Simulation summary

Within r²SCAN, RhNi₄Nb (F4̄3m, no. 216) is found to have a bulk modulus of 243 GPa. A slab cut parallel to the (101̄0) plane of AlZn₂PdY₄ (film thickness ~7 Å, {211}-oriented with respect to the parent cubic axes, Sn in place of the outermost Al) was studied in HSE, where its work function equals 3.2 eV. LaIrSn3 (Pmn21) was studied in r²SCAN, where its mean Bader basin volume (La) equals 23.6 Å³, its mean Bader basin volume (Ir) equals 26.0 Å³ and its mean Bader basin volume (Sn) equals 26.3 Å³. ZnAg₂Au (P4/mmm, no. 123) was studied in r²SCAN, where its lowest optical phonon at the zone centre (negative if imaginary) equals 80.39 cm⁻¹. KSbS (P2₁/m, no. 11) was studied in MACE-MPA-0 (machine-learned potential) (remark: without LO-TO splitting), where its highest zone-center phonon frequency equals 356 cm-1. pyrochlore terbium tin oxide was studied in r²SCAN, where its bulk modulus equals 189 GPa. BiAu₅Pd₆ (Immm, no. 71) was studied in HSE, where its computed band gap with spin-orbit coupling equals 0.00 eV. IrCo₄Ti₅ (P4/mmm, no. 123) was studied in r²SCAN, where its volume equals 14 Å³/atom. Within r²SCAN, NiScO₃ (Pnma, no. 62) (spin-paired calculation) is found to have a volume of 9 Å³/atom. Y₃P₂Te (P3̄m1, no. 164) was studied in r²SCAN, where its interband ε2 (3 eV) equals 8.4 and its interband ε2 (5 eV) equals 8.9. LaO₁.₂₉N₀.₁₄/InP was studied in r2SCAN with hybrid band edges (remark: a learned potential made the glass; this method failed its lab check), where its electron barrier equals 2.099 eV and its hole barrier equals 0.49 eV. Within r2SCAN+rVV10, actinium(III) chloride (AcCl₃) (P6₃/m, no. 176) (300 K) is found to have a frequency below which heat is carried (50%) of 38 cm-1 and a frequency below which heat is carried (90%) of 86 cm-1. Within r²SCAN, the (11̄0) facet of ordered Cd₀.₅Zn₀.₅GeAs₀.₅P₁.₅ (P1, no. 1) is found to have a surface energy of 0.8 J/m2. Within r²SCAN, La2IrIn (P4/mmm) is found to have a mean Bader basin volume (La) of 22.8 Å³, a mean Bader basin volume (Ir) of 27.8 Å³ and a mean Bader basin volume (In) of 35.4 Å³. Within r²SCAN, Ti₂GeN (P6₃/mmc, no. 194) is found to have a permittivity at 633 nm (ε1) of 1.4 and a permittivity at 633 nm (ε2) of 20. PtPdBa₂O₆ (P3̄m1, no. 164) was studied in r²SCAN, where its electron density of states mass equals 4.2 m_e, its effective density of conduction states at 300 K equals 2.1e+20 per cm³, its distance to the next conduction band equals 0.19 eV, its hole mass equals 3.4 m_e, its hole density of states mass equals 11 m_e and its effective density of valence states at 300 K equals 8.9e+20 per cm³. Within r2SCAN+rVV10, CuBS₂(103) covered by TeO₂(101) is found to have a work of separation of 0.48 J/m², a shortest distance across of 1.94 Å and an interface dipole of -0.77 eV. H₂SO₅ (Pbca, no. 61) was studied in r2SCAN+rVV10 shifted to the HSE06 gap, where its refractive index at long wavelengths equals 1.58, its electronic permittivity equals 2.50, its refractive index at 589 nm equals 1.59, its birefringence at long wavelengths equals 0.137, its birefringence at 589 nm equals 0.144 and its Abbe number equals 79. Valence-band holes in Ba₆SrZrB₆O₁₈ (R3̄, no. 148) was studied in HSE06 + spin-orbit coupling (remark: The holes are so heavy that they may hop rather than move in bands, which the calculation assumes), where its Seebeck coefficient at 300 K (doping 1e+18 per cm³) equals 752 μV/K, its Seebeck coefficient at 300 K (doping 1e+19 per cm³) equals 554 μV/K, its Seebeck coefficient at 300 K (doping 1e+20 per cm³) equals 354 μV/K and its Seebeck coefficient at 300 K (doping 1e+21 per cm³) equals 150 μV/K. Within r2SCAN+rVV10, C₁₀H₇Br₂NO₃S (P1̄, no. 2) is found to have an energy above hull of 297 meV/atom, a cohesive energy of 4.90 eV/atom and a density of 2.15 g/cm³. Within rVV10, Sn₃TaS₅Se₃ (Pm, no. 6) (keeping the VSn₃S₅Se₃ lattice) is found to have a lowest optical phonon at the zone centre (negative if imaginary) of 38.28 cm⁻¹. C₉H₁₀ClCuNO₃P (P1̄, no. 2) was studied in r2SCAN+rVV10, where its electron density of states mass equals 4.5 m_e, its effective density of conduction states at 300 K equals 2.4e+20 per cm³, its distance to the next conduction band equals 0.10 eV, its hole mass equals 16 m_e, its hole density of states mass equals 9.4 m_e and its effective density of valence states at 300 K equals 7.3e+20 per cm³. Na₂FeCO₇P (P2₁/m, no. 11) was studied in r2SCAN+U, where its Curie Weiss temperature equals -39 K. PtYGe₂ (Immm, no. 71) was studied in HSE06 + spin-orbit coupling, where its undoped Seebeck coefficient (c, 300 K) equals -4 μV/K, its undoped Seebeck coefficient (c, 600 K) equals -3 μV/K and its undoped Seebeck coefficient (c, 900 K) equals 0 μV/K.